With r²SCAN+rVV10 shifted to the HSE06 gap, we obtain for WS2 [P-6m2] a calculated absorption onset energy minus bandgap of 0.36 eV, a photon energy hν at the 10 per micron onset of direct absorption of 2.37 eV, a direct optical absorption coefficient α at λ = 589 nm of 0.00 per μm and a photovoltaic efficiency limit of a 0.5 μm film from direct optical transitions of 13.2 %.